Simulation summary

C4I2F6Te [C2/c] / HSE06+D3(BJ) / volume 20.9 Å³/atom
Pr3Pt4 [R-3] / r2SCAN / mean interband ε2 from 800 to 2500 nm 34